Calculated properties

Na4Sc3PuS8 (space group R-3m) by r2SCAN meta-GGA => magnitude of the Pu spin magnetic moment with spin-orbit coupling 4.46 μB, total m$_s$ (with SOC) 4.85 μB per formula unit